r²SCAN with HSE06 band edges run on Cu2ZnSnSeS3 (P1), N_S, Wyckoff position 1a at (0.11, 0.65, 0.74), chemical potentials most favourable to the defect (remark: further charges may be stable) finished: midgap formation energy = 2.65 eV
r²SCAN+rVV10 run on CsPaAt6 (R-3m) finished: enthalpy of formation = -0.99 eV/atom